Compound & Space group & Case & Theory & Remark & Result & expt. \\
\hline
monoclinic In$_{2}$Ga$_{2}$STe$_{3}$ & Pm, no. 6 & - & r2SCAN+D3(BJ) & - & formation energy from the elements -0.47 eV atom⁻¹ & - \\
PtSSe & R3m & R3m order with 12% unlike pairs & rev-vdW-DF2 & - & relative energy vs. the R$\bar{3}$m ordering with 25% heteroatomic pairs 3.500 meV/atom & - \\
rhombohedral strontium zinc platinum oxide Sr$_{3}$ZnPtO$_{6}$ & R$\bar{3}$c, no. 167 & evaluated at temperature T = 300 K & r2SCAN meta-GGA & - & phonon thermal conductivity 2.3 W m⁻¹ K⁻¹; lattice thermal conductivity κ$_{pure}$ of isotopically pure material 2.3 W m⁻¹ K⁻¹; κ$_{L}$ at 100 nm grain size 2.0 W m⁻¹ K⁻¹; phononic thermal diffusivity 0.91 mm²/s; constant-volume heat capacity 2.54 MJ/(m³ K); anharmonic linewidth/frequency (heat-capacity-weighted, %) 5.3 & - \\
cubic Sc-Mg-Rh compound ScMgRh$_{4}$ & F$\bar{4}$3m, no. 216 & - & r2SCAN meta-GGA & - & volume per atom 16.0 Å3/atom & - \\
LaSiP3 & P21/c & C on P's site, site 4e at 0.16 0.06 0.46 & r2SCAN with HSE06 band edges & further charges may be stable & ZPL energy for hole capture by the -1 charge state 0.66 eV; Franck–Condon shift for hole capture at charge -1 0.21 eV; mean phonon energy of the q → q + 1 hole-capture transition with q = -1 42 meV; lower-bound Huang-Rhys factor for capture of a hole by the defect with charge -1 5.0; classical nonradiative hole-trapping barrier (defect charge -1 before capture) 0.24 eV; peak photon energy emitted if hole capture by the -1 charge state is radiative 0.45 eV & - \\
tetragonal V-Ru-Cu compound V$_{2}$Ru$_{3}$Cu & P4/mmm, no. 123 & - & AM05 & - & density of states within about 0.2 eV of the Fermi energy 0.507 states/eV per atom & - \\
Tl3DyBi2Se6 & C2/m & - & r2SCAN+rVV10 shifted to the HSE06 gap & 4f levels left out & computed offset of the absorption onset above the band gap 0.67 eV; lowest photon energy with direct absorption coefficient α$_{dir}$ ≥ 10 μm⁻¹ 2.22 eV; linear absorption coefficient (direct transitions, 589 nm) 7.6 per μm; ideal solar cell efficiency η (thickness L = 0.5 μm, direct absorption) 14.7 % & - \\
monoclinic Sr$_{3}$La$_{3}$AlGa$_{2}$Si$_{3}$ & C2, no. 5 & - & PET-OMat-S (machine-learned potential) & - & minimum optical phonon frequency ω$_{min}$ at the Γ point (imaginary modes negative) 74.49 cm⁻¹ & - \\
trigonal Ag$_{5}$MgSbO$_{6}$ & P$\bar{3}$1c, no. 163 & - & r2SCAN meta-GGA & - & volume per atom 13.3 Å3/atom & - \\
RhSF & P42/mmc & (101) surface & r2SCAN meta-GGA & perhaps lowered by a distortion & surface energy per unit area 0.86 J m⁻² & - \\
monoclinic Au$_{2}$Ga$_{2}$SeS$_{3}$ & Cm, no. 8 & - & r2SCAN meta-GGA & - & minimum optical phonon frequency ω$_{min}$ at the Γ point (imaginary modes negative) 56.03 cm⁻¹ & - \\
Ta2Ru3In & P4/mmm & - & r2SCAN meta-GGA & - & total spin magnetic moment with spin-orbit coupling 0.36 μB per formula unit & - \\
monoclinic lithium tantalum oxide Li$_{5}$TaO$_{5}$ & C2/m, no. 12 & Cl-for-O substitution (ClO), 4i site at (0.16, 0, 0.82), under the growth conditions most favorable for the defect & r2SCAN with HSE06 band edges & further charges may be stable & charge-state +1 formation energy (E$_{F}$ at the VB maximum) -2.19 eV; charge-state 0 formation energy (E$_{F}$ at the VB maximum) 2.24 eV & - \\
Hf11N15 & C2/m & - & r2SCAN meta-GGA & - & magnetization M 0.00 Bohr magnetons per atom & - \\
rhombohedral Ni-Rh compound NiRh$_{4}$ & R$\bar{3}$m, no. 166 & - & r2SCAN meta-GGA & - & relative change in magnetic moment per unit volumetric strain, (dM/M)/(dV/V) 2.37; incompressibility K 261 GPa & - \\
tetragonal Mn-Co-Ni compound Mn$_{2}$CoNi$_{9}$ & P4/mmm, no. 123 & - & r2SCAN meta-GGA & - & lattice parameter a 3.530 Å; lattice constant c 10.62 Å; density 8.745 g/cm3; mean nearest-neighbor separation 2.477 Å & - \\
tetragonal In$_{5}$As$_{4}$Sb & I$\bar{4}$m2, no. 119 & ε_[001] = +0.8%, uniaxial & DFT (PBEsol) & - & minimum optical phonon frequency ω$_{min}$ at the Γ point (imaginary modes negative) 34.79 cm⁻¹ & - \\
BaLaAuSe3 & P21/m & - & r2SCAN with spin–orbit coupling & - & valence-band spin splitting Δ$_{v}$ 0.00 meV; spin-splitting coefficient α$_{VB}$ 0.00 eV Å; magnitude of the conduction-band spin splitting 0.00 meV; spin-splitting parameter α of the conduction band 0.00 eV Å & - \\
orthorhombic YTeI & Pmmn, no. 59 & - & HSE06 hybrid DFT & - & computed monolayer energy gap 2.21 eV & - \\
C2H10N2O6P2Zn2 & P21/c & S on O's site, site 4e at 0.01 0.67 0.5 & r2SCAN+rVV10 with HSE06 band edges & - & charge-state transition level (+/0) referenced to the VBM 1.13 eV; charge-state transition level (+/0) under the CBM 5.97 eV; charge-state transition level (0/2-) referenced to the VBM 5.38 eV; charge-state transition level (0/2-) under the CBM 1.71 eV & - \\
rhombohedral gold gallium oxide AuGaO$_{2}$ & R$\bar{3}$m, no. 166 & - & r2SCAN meta-GGA & - & volume per atom 12.0 Å3/atom & - \\
Ga2S2Se & I41md & - & r2SCAN meta-GGA & - & Hill-averaged shear modulus G$_{H}$ 22.33 GPa; Hill Young's modulus E$_{H}$ 54.33 GPa; C$_{11}$ 76.86 GPa; C$_{12}$ 12.92 GPa; C$_{13}$ 13.57 GPa; C$_{33}$ 56.07 GPa & - \\
amorphous La2O3 & - & La vacancy & HSE06 hybrid DFT & this method missed its lab check; a learned potential made the glass & trap level σ over sites (vertical transition -2 → -3, energies from E$_{v}$) 0.15 eV & - \\
trigonal magnesium zinc oxide MgZnO$_{2}$ & P3m1, no. 156 & antisite Zn on the Mg sublattice (ZnMg), at the chemical potential limit most favorable to the defect & r2SCAN with HSE06 band edges & Its formation energy is below zero at every Fermi level, so either the crystal takes up this defect in bulk, or a competing phase that would limit it isn't listed & charge-state 0 formation energy (E$_{F}$ at the VB maximum) -0.13 eV & - \\
orthorhombic Zr-Ni-Ga compound Zr$_{2}$Ni$_{2}$Ga & Immm, no. 71 & - & r2SCAN meta-GGA & - & reflectance at a wavelength of 450 nm 50 %; reflectance at a wavelength of 550 nm 49 %; reflectance at a wavelength of 633 nm 57 %; reflectance at a wavelength of 650 nm 59 % & - \\
tetragonal BaAgSiGe$_{2}$ & I4mm, no. 107 & - & PET-OMat-S (machine-learned potential) & - & formation energy from the elements -0.29 eV atom⁻¹ & - \\
tetragonal Ba-Pt-In-Sn compound Ba$_{2}$Pt$_{3}$InSn$_{4}$ & P$\bar{4}$m2, no. 115 & - & r2SCAN meta-GGA & - & real part of the dielectric constant at a wavelength of 633 nm -6.1; ε″(633 nm) 17 & - \\
hexagonal scandium silver germanide Sc$_{3}$Ag$_{4}$Ge$_{2}$ & P$\bar{6}$2m, no. 189 & - & r2SCAN meta-GGA & - & interband ε$_{2}$ at 0.5 eV 21; interband ε$_{2}$ at 0.75 eV 25; interband ε$_{2}$ at 1 eV 18; interband ε$_{2}$ at 1.25 eV 15; interband ε$_{2}$ at 1.5 eV 19; interband ε$_{2}$ at 2 eV 21 & - \\
monoclinic copper titanium niobium oxide Cu$_{3}$Ti$_{2}$Nb$_{2}$O$_{12}$ & C2/m, no. 12 & - & r2SCAN+U & - & magnetization M 0.00 Bohr magnetons per atom & - \\
orthorhombic BaTiO$_{3}$ & - & [001], [010] shear strain component = +0.75% & HISS & - & computed E$_{g}$^dir 4.894 eV & unstrained BaTiO3 (tetragonal, P4mm): smallest direct gap 3.13 eV (single crystal, 298 K, from k^2 extrapolation, optical absorption edge) \\
cubic cesium palladium fluoride CsPd$_{2}$F$_{6}$ & Fd$\bar{3}$m, no. 227 & - & r2SCAN meta-GGA & - & distance between the nearest palladium and fluorine atoms 2.08 Å; distance between the nearest cesium and fluorine atoms 3.22 Å & - \\
orthorhombic Y-Ni-Cu compound Y$_{4}$Ni$_{3}$Cu & Pmm2, no. 25 & (011) slab, Y termination above Cu & r2SCAN meta-GGA & - & vacuum work function 3.43 eV & - \\